{"compound": "YCu2Si", "space_group": "P63/mmc, No. 194", "method": "PET-MAD-S 1.6 (machine-learned potential)", "conventional cell volume [Å³]": 131.6, "number of atoms in the cell": 8, "volume per atom [Å³]": 16.45}
{"compound": "LaN2", "space_group": "Fm-3m, No. 225", "method": "GGA-PBEsol", "conventional cell volume (12 atoms) [Å³]": 190.4}